Computed values

HSE gives ZrHf2GeO8 (No. 121) a calculated minimum direct band gap of 6.11 eV. DD-RSH-CAM predicts that interstitial Ni (Ni_i) in ferroelectric orthorhombic ZrO2 has a zero-phonon line energy E_ZPL for capture of a hole by the defect with charge +1 of 4.65 eV, a reorganization energy for hole capture by the q = +1 defect of 1.65 eV, a photoluminescence peak energy for radiative recombination of a valence-band hole with the defect in charge state +1 of 3.00 eV and a photoluminescence linewidth at 300 K for recombination of a valence-band hole with the defect in charge state +1 of 0.80 eV. r2SCAN+rVV10 with HSE06 band edges predicts that Sb(0001) bonded to zinc blende-type BN(110) has a φBn of 1.99 eV. r²SCAN predicts that Co3NbTa2Si3 (No. 38) has an incompressibility of 230 GPa. HSE predicts that HgSrLi2F8 (No. 2) has a calculated minimum direct band gap of 1.56 eV, a calculated band gap in the presence of spin-orbit coupling of 1.61 eV and a calculated spin-orbit-corrected direct band-gap energy of 1.63 eV. r²SCAN gives BiPd2Ba5 (No. 140) a ρλ figure of merit along the worst transport axis of 68.1 ×10⁻¹⁶ Ω m² and a current spin polarization of -3 %. HSE gives vanadium incorporated on the Zr sublattice in Zr2N2O (No. 71) (+3% biaxial strain in the (100) plane (indexed on the ordered cell), 10% V doping) (remark: doubtful) a calculated max. energy gap near EF of 2.559 eV. MACE-MPA-0 (machine-learned potential) gives VPd (Pmma) a lowest optical phonon frequency at Γ (imaginary shown as negative) of 66.69 cm-1. HSE predicts that Tl2Ti4O9 (C2/m) has a calculated energy gap of 4.0 eV. r2SCAN+rVV10 gives CdCs2I3Cl (No. 71) an electron density-of-states effective mass of 0.49 mₑ, a 300 K effective density of conduction-band states NC of 8.5e+18 per cm³, an energy separation between the two lowest conduction bands of 2.50 eV, a mh* of 2.5 mₑ, a mdh* of 6.2 mₑ and a 300 K effective density of valence-band states NV of 3.8e+20 per cm³. r²SCAN predicts that La6ZnIn (I4/mmm) has a La 5d partial density of states at the Fermi level per eV per La atom of 0.70, a La 4f partial density of states at the Fermi level per eV per La atom of 0.098, a Zn 3d partial density of states at the Fermi level per eV per Zn atom of 0.008, an In 5s partial density of states at the Fermi level per eV per In atom of 0.014 and an In 5p partial density of states at the Fermi level per eV per In atom of 0.65. G0W0 with spin-orbit coupling predicts that AlAsO4 (No. 152) has a calculated energy gap of 8.0 eV. r²SCAN predicts that Zr6MgSb2 (No. 189) has a Sb NQCC (absolute value) of 67.2 MHz and a frequency of the uppermost Sb NQR line of 20.1 MHz. r2SCAN+rVV10 predicts that Cd2SnS4 (I-4) has an average net Bader charge per Cd atom of 0.91 e, an average net Bader charge per Sn atom of 1.58 e and an average net Bader charge per S atom of -0.85 e. HSE12s predicts that BaMgAg2V2O8 (P-3) (+2.25% uniaxial strain along [1-100]) has a calculated minimum direct band gap of 5.032 eV, a strain energy of 2.135 meV/atom and a σ_uniaxial (tensile > 0) of 2.235 GPa. HSE gives VTiO3 (No. 148) a maximum local magnetic moment of 2.09 μB, a saturation magnetisation μ_0M_s of 0.00 T and an energetic preference for ferromagnetism over the lowest-lying alternative ordering of -231 meV per magnetic atom. HSE gives GeOF2 (C2/c) (remark: with a line 87% as strong at 142 cm⁻¹) a frequency ω of the mode with the highest IR intensity at the HSE06 level of 972 cm-1. r²SCAN gives Al7ZnSr2 (No. 115) a Sr 4d partial density of states at the Fermi level per eV per Sr atom of 0.19, a Zn 3d partial density of states at the Fermi level per eV per Zn atom of 0.009 and an Al 3p partial density of states at the Fermi level per eV per Al atom of 0.18. r²SCAN predicts that Al4Rh5Hf (No. 123) has a ρλ figure of merit along the worst transport axis of 21.5 ×10⁻¹⁶ Ω m². r²SCAN predicts that Cu2TlS2 (No. 139) has a shortest Cu–S bond length of 2.33 angstrom and a shortest Tl–S bond length of 3.34 angstrom. r2SCAN with HSE06 band edges predicts that a Ga-on-Bi antisite (GaBi) in GaBiTeO6 (No. 149) has a photoluminescence linewidth at 300 K for recombination of a valence-band hole with the defect in charge state -1 of 0.63 eV. r²SCAN gives Pb2Pt2K (No. 12) a mean Bader atomic volume of potassium of 21.3 Å^3, a mean Bader atomic volume of platinum of 27.0 Å^3 and a mean Bader atomic volume of lead of 29.8 Å^3. r²SCAN gives MnNi3S4 (P-43m) (-2.25% biaxial strain in the (110) plane, other dimensions held) a lowest optical phonon frequency at Γ (imaginary shown as negative) of 121.9 cm-1. r2SCAN+U predicts that a random mixed crystal of BiAl0.75Fe0.25O3 (No. 161) has a mixing enthalpy of 11.4 meV/atom, an alloy interaction parameter of 0.304 eV per shared site, a net spin magnetic moment per atom of 0.00 μB/atom, a calculated density of 8.40 g/cm³ and a relative volume deviation from Vegard's law of 0.3 %. r²SCAN gives PdNb (No. 123) a cell volume per atom of 16 Å³/atom. r²SCAN gives SnRuMn (No. 216) a calculated density of 8.02 g/cm³, a signed distance to the hull of all other phases (positive above) of 161 meV/atom, an energy of cohesion of 4.28 eV per atom and a DOS at EF of 0.37 per eV per atom. r2SCAN+D3(BJ)-ATM predicts that GaAlIn2Se6 (No. 1) has a cell volume per atom of 27 Å³/atom. PET-MAD-S 1.6 (machine-learned potential) gives PtW4 (No. 166) a lowest optical phonon frequency at Γ (imaginary shown as negative) of 103.2 cm-1. r2SCAN+rVV10 predicts that spinel Cr2CuTe4 (remark: without LO-TO splitting) has an ω_max(Γ) of 247 cm-1. r2SCAN+U+rVV10 shifted to the HSE06 gap predicts that Na2BaMnCl8 (P2/m) has a RI (long-wavelength limit) of 2.02, a high-frequency dielectric constant of 4.08, an index of refraction at 589 nm of 2.38, an optical anisotropy Δn in the long-wavelength limit of 0.096, a Δn(589 nm) of 0.202 and a lowest photon energy with direct absorption coefficient α_dir ≥ 1 μm⁻¹ of 1.65 eV. r2SCAN+rVV10 gives Au3Sb2Te2 (No. 2) an Au 5d partial density of states at the Fermi level per eV per Au atom of 0.074, a Sb 5s partial density of states at the Fermi level per eV per Sb atom of 0.046, a Sb 5p partial density of states at the Fermi level per eV per Sb atom of 0.36, a Te 5s partial density of states at the Fermi level per eV per Te atom of 0.025 and a Te 5p partial density of states at the Fermi level per eV per Te atom of 0.39. r2SCAN+rVV10 with HSE06 band edges gives a W0.25Mo0.75S2/In2Se3-tet heterobilayer (remark: this method failed a lab check: barrier for holes) a VBO (bottom layer − the top layer) of 0.666 eV.